DFT results

When K2SrSnTe4 [I-42m, no. 121] is calculated with r2SCAN, the unit cell volume is 594.7 Å³ and the number of formula units Z is 2.
When NaAgS [I4/mmm, no. 139] is calculated with LAK, the volume of the conventional unit cell is 676.4 Å³ and the number of atoms in the cell is 24.
When KIr2B2H [I4mm] is calculated with r2SCAN, the cell volume is 179.0 Å³ and the number of formula units Z is 2.
When MgHg3In2 [P-6m2, no. 187] is calculated with r2SCAN, the cell volume is 145.7 Å³ and the number of formula units Z is 1.
When CdZn7In8P8S8 [P1] is calculated with HSE06, the conventional cell volume (32 atoms) is 748.5 Å³.
We ran HSE06 on La2Al2Te [R-3m] and found that its unit cell volume (hexagonal axes) is 431.1 Å³ and its number of atoms in the cell is 15.
When KNbO3 [P4mm, no. 99] is calculated with r2SCAN, the volume of the conventional unit cell is 64.88 Å³, the number of atoms in the cell is 5 and the volume per atom is 12.98 Å³.
When Hg7S5SeTe [R3m, no. 160] is calculated with r2SCAN, the volume of the unit cell (hexagonal axes) is 1173 Å³, the number of atoms in the cell is 42 and the volume per atom is 27.92 Å³.